Computed values

Q: What does optB86b-vdW give for beta-SrCN2 [R-3m]?
A: The density is 3.11 g/cm³ and the energy above competing phases is -355 meV/atom.

Q: What does PET-MAD-S 1.6 (machine-learned potential) give for Zr2RuC [P63/mmc]?
A: The volume is 16 Å³/atom.

Task: estimate the r2SCAN+D4 result for Al2ZrTe6 [Pm].
Answer: calculated band gap 0.0 eV

Task: estimate the HSE result for ordered AlP$_{0.25}$As$_{0.5}$Sb$_{0.25}$ [Pm].
Answer: calculated smallest direct gap 1.425 eV